Calculated properties

IrPdSrO₆ in P3̄1c, at T = 300 K | r2SCAN | median free path (heat carriers) 26 nm | median speed (heat carriers) 2.4 km/s | median lifetime (heat carriers) 12 ps
beta-Ca₂SiO₄ in P2₁/c, at T = 600 K | r2SCAN | median free path (heat carriers) 5.1 nm | median speed (heat carriers) 3.6 km/s | median lifetime (heat carriers) 1.2 ps
Zn₂MgF₆ in P3̄1m, at T = 600 K | r2SCAN | median free path (heat carriers) 8.3 nm | median speed (heat carriers) 2.7 km/s | median lifetime (heat carriers) 2.4 ps
marcasite-type RuAs₂, at T = 600 K | r2SCAN | median free path (heat carriers) 22 nm | median speed (heat carriers) 2.6 km/s | median lifetime (heat carriers) 9.3 ps
CuNd₂BaO₅ in P4/mbm, at T = 300 K | r2SCAN | median free path (heat carriers) 17 nm | median speed (heat carriers) 2.5 km/s | median lifetime (heat carriers) 6.6 ps
Ga₂Ca₂O₂Se₃ in P3̄m1, at T = 300 K | r2SCAN+rVV10 | median free path (heat carriers) 52 nm | median speed (heat carriers) 2.4 km/s | median lifetime (heat carriers) 21 ps
In₂ZnAg₂S₅ in Cm, at T = 300 K | r2SCAN | median free path (heat carriers) 14 nm | median speed (heat carriers) 1.6 km/s | median lifetime (heat carriers) 8.9 ps
BiAlPt₂Zr₂ in I4̄2d, at T = 600 K | r2SCAN | median free path (heat carriers) 60 nm | median speed (heat carriers) 2.3 km/s | median lifetime (heat carriers) 21 ps
CaScS2F in P4/nmm, at 300 K | r2SCAN | median free path (heat carriers) 14 nm | median speed (heat carriers) 3.2 km/s | median lifetime (heat carriers) 4.4 ps
CuK₅Sb₂ in R3̄m, at T = 300 K | r2SCAN+rVV10 | median free path (heat carriers) 4.7 nm | median speed (heat carriers) 1.8 km/s | median lifetime (heat carriers) 2.4 ps
CrPSe₄ in C2/m, at T = 300 K | r2SCAN+rVV10 | median free path (heat carriers) 67 nm | median speed (heat carriers) 2.0 km/s | median lifetime (heat carriers) 31 ps
PtNi₃Si₄ in P2₁/m, at T = 600 K | r2SCAN | median free path (heat carriers) 24 nm | median speed (heat carriers) 3.0 km/s | median lifetime (heat carriers) 7.3 ps
ScKS₂ in R3̄m, at T = 600 K | r2SCAN | median free path (heat carriers) 5.9 nm | median speed (heat carriers) 2.9 km/s | median lifetime (heat carriers) 2.1 ps
ordered Mg₀.₂₅Zn₀.₇₅S in I4̄2m, at T = 300 K | r2SCAN | median free path (heat carriers) 310 nm | median speed (heat carriers) 2.9 km/s | median lifetime (heat carriers) 100 ps
Ca₃TeO₆ in R3̄, at T = 300 K | r2SCAN | median free path (heat carriers) 26 nm | median speed (heat carriers) 3.6 km/s | median lifetime (heat carriers) 7.0 ps
Sr₄OBr₆ in P6₃mc, at T = 300 K | r2SCAN+rVV10 | median free path (heat carriers) 14 nm | median speed (heat carriers) 1.7 km/s | median lifetime (heat carriers) 7.6 ps
MgHgS2 in P-4m2, at 300 K | r2SCAN | median free path (heat carriers) 9.5 nm | median speed (heat carriers) 2.4 km/s | median lifetime (heat carriers) 3.3 ps
MgSeO3 in Pnma, at 300 K | r2SCAN | median free path (heat carriers) 24 nm | median speed (heat carriers) 3.3 km/s | median lifetime (heat carriers) 6.4 ps
zircon VDyO₄, at T = 600 K | r2SCAN | median free path (heat carriers) 16 nm | median speed (heat carriers) 3.0 km/s | median lifetime (heat carriers) 5.0 ps
ScLaBa₃S₆ in R3̄c, at T = 600 K | r2SCAN+rVV10 | median free path (heat carriers) 18 nm | median speed (heat carriers) 2.5 km/s | median lifetime (heat carriers) 7.1 ps
BaCo₂P₂O₈ in R3̄, at T = 300 K | r2SCAN+U | median free path (heat carriers) 14 nm | median speed (heat carriers) 2.7 km/s | median lifetime (heat carriers) 6.4 ps
ferroelectric RbH₂PO₄, at T = 300 K | r2SCAN | median free path (heat carriers) 8.7 nm | median speed (heat carriers) 2.2 km/s | median lifetime (heat carriers) 3.4 ps
AgPN2 in I-42d, at 300 K | r2SCAN | median free path (heat carriers) 140 nm | median speed (heat carriers) 3.3 km/s | median lifetime (heat carriers) 46 ps
NaPb2LaS4 in I4/mmm, at 300 K | r2SCAN+rVV10 | median free path (heat carriers) 9.8 nm | median speed (heat carriers) 1.7 km/s | median lifetime (heat carriers) 6.2 ps